Computed values

HSE06 run on cesium zinc phosphate (CsZnPO₄) in Pnma finished: calculated band-gap energy = 6.0 eV
PET-MAD scaled to r2SCAN, in a cluster expansion on structures that the potential relaxed and DFT didn't run on ZrIn in P4/mmm (remark: or higher) finished: DFT-scaled temperature for complete loss of chemical long-range order from an MLIP cluster expansion (CE) = 4000 K
r2SCAN+rVV10 run on (0001)-oriented CsCaP surface in P6₃/mmc (remark: may be polar) finished: γ_surf = 0.4 J/m²
PBE run on LiCo2Ga in Fm-3m finished: ρ_calc = 7.10 g cm⁻³, formation energy with respect to competing phases = 145 meV/atom, E_coh per atom = 3.60 eV atom⁻¹, total DOS at the Fermi energy = 1.37 per eV per atom